{"formula": "Cd2Zn2TeSe3", "sg": "C2, no. 5", "xc": "MPB, on r²SCAN with the gap of HSE06", "minimum center-to-center spacing of two waveguides at a wavelength of 1550 nm [nm]": 1538}
{"formula": "Ge3N4 (10-10) (P31c) covered by Bi2O2Se (103) (I4/mmm)", "xc": "r²SCAN+rVV10 with HSE06 band edges", "ΔE_v (film relative to the substrate) [eV]": 0.41}